Simulation summary

Al3 La4 Si1 in Pmm2 / DFT-r2SCAN / C11: 91.9 GPa / C12: 32.5 GPa / C13: 23.0 GPa / C22: 79.6 GPa / C23: 35.5 GPa / C33: 87.4 GPa
C14H15NO2 in P-1 / r2SCAN+rVV10 / C11: 20.6 GPa / C12: 4.8 GPa / C13: 6.5 GPa / C22: 30.5 GPa / C23: 5.9 GPa / C33: 34.0 GPa
Cr1 Rh1 Ti1 Zn1 in F-43m / DFT-r2SCAN / C11: 238 GPa / C12: 128 GPa / C44: 115 GPa
Hf2 Mn3 Si1 in C2/m / DFT-r2SCAN / C46: 1.3 GPa
As4 Ca3 Si2 in C2/c / DFT-r2SCAN / C44: 29.9 GPa / C55: 30.6 GPa / C66: 48.1 GPa / C15: 2.2 GPa / C25: -2.9 GPa / C35: 2.6 GPa
As1 Sb3 Se6 in P21/m / r2SCAN+rVV10 (remark: elastically unstable) / C44: 0.7 GPa / C55: 12.9 GPa / C66: 20.2 GPa / C15: 8.1 GPa / C25: 3.8 GPa / C35: -3.8 GPa
Al7 Ca2 Cu2 Y1 in R-3m / DFT-r2SCAN / C11: 145 GPa / C12: 39.9 GPa / C13: 44.2 GPa / C33: 160 GPa / C44: 62.4 GPa / C14: -3.2 GPa
ordered Sr0.5Ca0.5Pd in P4/mmm / DFT-r2SCAN / C11: 74.2 GPa / C12: 40.6 GPa / C13: 40.9 GPa / C33: 84.6 GPa / C44: 20.2 GPa / C66: 23.9 GPa